Computed values

tetragonal MnPt<sub>6</sub>Ag (P4/mmm) by r²SCAN -> magnetic moment 0.00 μB per formula unit
rhombohedral MnPdNi<sub>2</sub> (R3m) by LDA (remark: not the ground state) -> total magnetization per formula unit 0.84 μB
monoclinic Sc<sub>6</sub>Bi<sub>5</sub>Te (C2/m) by r2SCAN+rVV10 -> magnetic moment per formula unit 0.00 μB
orthorhombic Ti<sub>7</sub>Ge (Pmmn) by r²SCAN (remark: the magnetic order is undecided) -> magnetic moment 0.00 μB per formula unit
orthorhombic Ba<sub>2</sub>(PO<sub>4</sub>)Br (Pbcm) by r2SCAN+rVV10 -> total magnetization per formula unit 0.00 μB
orthorhombic MnInO<sub>3</sub> (indium manganite) (Pnma) by r2SCAN+rVV10 -> total spin moment 4.0 μB per formula unit
triclinic BaCo<sub>2</sub>SnN<sub>2</sub> (P1) by r²SCAN (remark: the magnetic order is undecided) -> magnetic moment 0.00 μB/formula unit
B2 CoFe by GGA-PBEsol -> total spin moment per formula unit 4.52 μB
TiMnPdCd (Pmmm) by r2SCAN+SOC (remark: doubtful; another spin order may be lower) -> net moment 1.61 μB/formula unit
monoclinic TaIr<sub>2</sub>B<sub>2</sub> (Cc) by r²SCAN -> magnetic moment 0.00 μB/formula unit
monoclinic BaSnH<sub>3</sub> (C2/m) by HSE -> net magnetic moment 0.00 μB per formula unit
awaruite (FeNi<sub>3</sub>) by rSCAN -> total magnetic moment 5.23 μB/formula unit